{"formula": "C₄HN₇O₃", "sg": "P2₁/c, no. 14", "xc": "r²SCAN+rVV10", "electron m* (∥ b) [m_0]": 5.1, "electron effective mass in a direction tilted 6 degrees from the a axis [m_0]": 7.0, "effective electron mass at 6° to the ab-plane normal [m_0]": 8.5}
{"formula": "Ge₃As₂P", "sg": "C2/m, no. 12", "xc": "r²SCAN+rVV10", "effective electron mass at 15° to the ab-plane normal [m_0]": 0.29, "electron m* (∥ b) [m_0]": 0.37, "electron effective mass in a direction tilted 15 degrees from the a axis [m_0]": 0.70}
{"formula": "C₆H₅OF", "sg": "P2₁, no. 4", "xc": "r²SCAN+rVV10", "electron m* (∥ b) [m_0]": 1.4, "electron effective mass in a direction tilted 18 degrees from the a axis [m_0]": 4.2, "effective electron mass at 18° to the ab-plane normal [m_0]": 12}
{"formula": "NaZnSbS₃", "sg": "P2₁/m, no. 11", "xc": "r²SCAN+rVV10", "effective mass of electrons at an angle of 21° to the normal of the (100) plane [m_0]": 0.42, "electron m* (∥ b) [m_0]": 0.62, "electron effective mass at 13° from [101̄] [m_0]": 1.3}